{"formula": "Re4S2SeTe5", "sg": "No. 6", "xc": "rev-vdW-DF2", "cell volume [Å³]": 269.9, "number of formula units Z": 1}
{"formula": "YSH", "sg": "No. 194", "xc": "DFT (r2SCAN)", "cell volume [Å³]": 91.09, "number of atoms in the cell": 6}